{"compound": "KTl3Te2SeS", "space_group": "P2_1, No. 4", "system": "temperature: 300, bands: hse06, carriers: electrons, doping: 19", "method": "AMSET without the carriers' screening of phonons (r²SCAN's bands fitted to HSE06's, with spin-orbit coupling)", "n-type Seebeck coefficient S (10¹⁹ cm⁻³, 300 K, AMSET) [μV/K]": -220, "peak n-type thermoelectric power factor S²σ at 300 K from AMSET [μW/(cm K²)]": 8.6, "maximum n-type power factor along the best axis at 300 K (AMSET) [μW/(cm K²)]": 16.1, "AMSET n-type PF_best/PF_worst at 300 K and the optimal doping for the best axis": 3.3, "maximum n-type thermoelectric figure of merit at 300 K for an assumed κ_L": 0.17}